DFT results

Formula & Space group & System & Functional & (PF/τ)_max (300 K) [×10¹⁰ W/(m K² s)] & (PF/τ)_max (600 K) [×10¹⁰ W/(m K² s)] & (PF/τ)_max (900 K) [×10¹⁰ W/(m K² s)] \\
\hline
Ca₂GaNbO₆ & C2/m, monoclinic & electrons in the conduction band & HSE06 + SOC & 9.8 & 26 & 34 \\